Computed values

r²SCAN+rVV10 gives CrSn<sub>4</sub>Se<sub>8</sub> (R-3m) a principal component of the electric field gradient at the chromium site of -0.55 ×10²¹ V/m², a η of the EFG at Cr of 0.85, a size of the Cr NMR quadrupolar coupling C<sub>Q</sub> of 1.99 MHz and a position of the highest-frequency peak in the chromium NQR spectrum of 1.11 MHz.
r2SCAN meta-GGA gives AuZr on amorphous Al2O3 (remark: a learned potential made the glass; this method failed a lab check: effective work function on HfO₂) a Φ<sub>m</sub>,eff of 3.828 eV.
r2SCAN meta-GGA predicts that Ag (Pnnm) has a total magnetic moment per atom of 0.00 μB/atom.
r2SCAN meta-GGA gives the (11-22) face of hexagonal VB<sub>2</sub> an E<sub>vac</sub> − E<sub>F</sub> of 4.69 eV. In experiments on VB2 (P6/mmm), the work function is 3.88 eV (probably effective work function, thermionic emission).
r2SCAN meta-GGA gives BaScO(AsO4) (C2/c) a m<sub>e</sub>* of 0.56 m0.
RPA+ on HSE06's orbitals gives Mn interstitial migration in zinc blende CdTe (+2 charge state, unpaired electrons: 5) (remark: The lowest form's or the saddle's largest moves, in the smaller cell and then in HSE06, add up to over 0.8 Å, so HSE06's value is less sure; this method missed its lab check) a 3D migration barrier of 0.56 eV.
DD-r²SCANH with spin-orbit coupling predicts that CdZn2BeTe4 (P-4m2) has a theoretical energy gap of 2.34 eV.
HSE06 hybrid DFT predicts that LiTaO<sub>3</sub> (P4mm) has a theoretical energy gap of 3.82 eV. Measurements on LiTaO3 (R3c) find a band gap of 4.7 eV.
r2SCAN meta-GGA gives Ag<sub>6</sub>ZnAl (P-6m2) a ħω_p of 7.29 eV, an RMS Fermi velocity of 11.1 ×10⁵ m/s, a ρ·λ of 11.0 ×10⁻¹⁶ Ω m², a lowest Drude plasma frequency of 6.74 eV, a largest intraband plasma frequency of 8.30 eV and a resistivity–mean free path product along the best axis of 8.55 ×10⁻¹⁶ Ω m².
r2SCAN meta-GGA predicts that HfTi<sub>2</sub>InC (P4/mmm) has a Ti-projected spin moment magnitude from a calculation with spin-orbit coupling of 0.26 Bohr magnetons and a total spin moment M<sub>spin</sub> with spin–orbit coupling (SOC) of 0.40 μB per formula unit.
r²SCAN+rVV10 gives Ni<sub>5</sub>SbSe<sub>2</sub> (I4/mmm) a color coordinate L* of 82, an a* (CIELAB colour) of -4, a colour coordinate b* of 13 and a metric chroma C*<sub>ab</sub> of 14.
r2SCAN meta-GGA gives NbO(AsO<sub>4</sub>) (P4/nmm) a theoretical E<sub>g</sub>^dir of 4.29 eV.
HSE06 hybrid DFT predicts that Gd<sub>La</sub> in amorphous lanthanum-silicon-oxygen (18.2 at.% La, 18.2 at.% Si and 63.6 at.% O) (mean value for the sites sampled) (remark: this method failed its lab check; a learned potential made the glass) has an ε(0/+) − E<sub>v</sub> of 0.91 eV and an E<sub>c</sub> − ε(0/+) of 4.92 eV.
r²SCAN+rVV10 predicts that Ti<sub>6</sub>Ga<sub>3</sub>N<sub>2</sub> (P6<sub>3</sub>/mcm) (partner: Zn(0001)) has a r2SCAN+rVV10 work of adhesion W<sub>ad</sub> with Zn(0001) of 3.28 J/m2 and a r2SCAN+rVV10 wetting ratio with Zn(0001) of 2.76.
r2SCAN meta-GGA gives Ta<sub>2</sub>Co<sub>3</sub>Si (P6<sub>3</sub>/mmc) a D(E<sub>F</sub>) of 0.91 per eV per atom.
r2SCAN meta-GGA predicts that BaSr<sub>3</sub>Mg<sub>8</sub> (P3m1) has a worst-axis resistivity scaling figure of merit ρ<sub>0</sub> × λ of 34.5 ×10⁻¹⁶ Ω m².
r²SCAN+rVV10 gives In(110)/SnO<sub>2</sub>(100), fit 4 (remark: this method failed a lab check: work of separation) a work of separation of 1.02 J/m2.
r²SCAN+rVV10 predicts that Rb4AuBrCl2 (I4/mmm) has an average Bader volume of Rb of 29.2 Å^3, an average Bader volume of Au of 49.7 Å^3, an average Bader volume of Br of 46.5 Å^3 and an average Bader volume of Cl of 42.3 Å^3.
r²SCAN+rVV10 predicts that CaPb2Cl6 (P42/mnm) has an average Bader volume of Ca of 13.3 Å^3, an average Bader volume of Pb of 24.4 Å^3 and an average Bader volume of Cl of 35.7 Å^3.
r2SCAN meta-GGA predicts that Mg<sub>2</sub>Pd<sub>9</sub>Ag (P4/mmm) has a principal component of the electric field gradient at the magnesium site of -0.04 ×10²¹ V/m², a η of the EFG at Mg of 0.00, a size of the Mg NMR quadrupolar coupling C<sub>Q</sub> of 0.214 MHz and a position of the highest-frequency peak in the magnesium NQR spectrum of 0.064 MHz.
r²SCAN+rVV10 gives FrCaBr3 (Pm-3m) a nearest-neighbour bond length d(Ca–Br) of 2.84 Å and a nearest-neighbour bond length d(Fr–Br) of 4.01 Å.
r2SCAN meta-GGA gives the (001) face of Ca(N<sub>3</sub>)<sub>2</sub> (Fddd) (terminated by half a layer of N over Ca) an E<sub>SS</sub> − E<sub>V</sub> (filled surface states) of 0.71 eV and an isotropic surface stress f (tensile positive) of -0.3 N/m.
r²SCAN+rVV10 predicts that TlCaBrCl<sub>2</sub> (Cmcm) has an energy separation ΔE to the next valence band of 0.03 eV.
r2SCAN meta-GGA predicts that TiMnRh<sub>2</sub> (P4/mmm) has an enthalpy of formation of -0.75 eV/atom.
r2SCAN meta-GGA predicts that LaPd<sub>3</sub>Sn<sub>2</sub> (C2/m) has an enthalpy of formation of -0.78 eV/atom.
r²SCAN+rVV10 gives NiGe<sub>4</sub> (P4/mmm) a worst-axis resistivity scaling figure of merit ρ<sub>0</sub> × λ of 10.3 ×10⁻¹⁶ Ω m².
r²SCAN with HSE06 band edges predicts that Be vacancy in BeAs2 (C2/c) (site 8f at 0.08 0.19 0.08, in the growth that favours it most) (remark: further charges may be stable) has a formation energy ΔE<sub>f</sub> with the Fermi level at the center of the bandgap of 1.76 eV.
r2SCAN meta-GGA predicts that Ca<sub>4</sub>CuIn<sub>3</sub> (P4/mmm) has a color coordinate L* of 80, an a* (CIELAB colour) of 6, a colour coordinate b* of 4 and a metric chroma C*<sub>ab</sub> of 7.
r2SCAN meta-GGA gives BaYMg6 (P-6m2) an average volume per atom of 28.3 Å^3/atom.
HSE06 hybrid DFT gives Rb<sub>3</sub>AuC<sub>4</sub>N<sub>4</sub> (R3c) (remark: doubtful: the cell isn't fully relaxed) a lowest zone-center optical phonon frequency (negative if imaginary) of 30.35 cm⁻¹.
HSE06 hybrid DFT gives CrGeO<sub>6</sub>Ti (P4<sub>2</sub>nm, no. 102) a high-frequency dielectric constant of 6.16, an optical index n of 2.48, a birefringence of 0.057, a sub-bandgap reflectance of 0.181 and a high-frequency polarizability α<sub>∞</sub> of 13.3 Å³ per formula unit.
HSE06+BSE gives LiAuMoO4 (I-4) a lowest direct exciton binding energy of 0.986 eV and an energy of the lowest optically active exciton of 2.467 eV.